Computed values

gallium aluminum nitride (GaAlN2) in Ima2, No. 46; GGA-PBEsol; unit cell volume: 349.4 Å³; number of formula units Z: 8; volume per atom: 10.92 Å³
zirconium tantalum nitride (ZrTaN3) in Pnma, No. 62; HSE; unit-cell volume: 212.2 Å³; number of formula units Z: 4; volume per atom: 10.61 Å³
tantalum vanadium germanide (Ta2VGe6) in C222, No. 21; r²SCAN; cell volume V: 279.8 Å³; number of atoms in the cell: 18; volume per atom: 15.54 Å³
magnesium silver phosphide (MgAgP) in F-43m, No. 216; r²SCAN; unit-cell volume: 227.3 Å³; number of formula units Z: 4
Ba3Dy2Ag2O5Te2 in Cmc21, No. 36; r²SCAN+rVV10; cell volume (56 atoms): 1174 Å³; volume per atom: 20.97 Å³
molybdenum thallium fluoride (MoTlF6) in Fm-3m, No. 225; r²SCAN; volume of the unit cell (Z = 4): 814.4 Å³
Cu2Fe2Co2Sn3Ge in Pmm2, No. 25; r²SCAN (remark: doubtful); cell volume V: 150.1 Å³; number of formula units Z: 1; volume per atom: 15.01 Å³
zinc metavanadate in C2/m, No. 12; SevenNet-0 (machine-learned potential); conventional cell volume (Z = 2): 244.5 Å³; volume per atom: 13.58 Å³
intermetallic SrZrAu2 in P4/mmm, No. 123; PET-OMat-S (machine-learned potential); volume of the unit cell: 95.78 Å³; number of formula units Z: 1
intermetallic IrPt5Ni3 in P31m, No. 157; r²SCAN; volume of the unit cell (Z = 1): 126.0 Å³
LaSc3As4Te4 in Pm, No. 6; MACE-MPA-0 (machine-learned potential); unit cell volume: 292.5 Å³; number of atoms in the cell: 12; volume per atom: 24.38 Å³
Y4Sc2AlInN8 in P1, No. 1; GGA-PBE; conventional cell volume (16 atoms): 212.3 Å³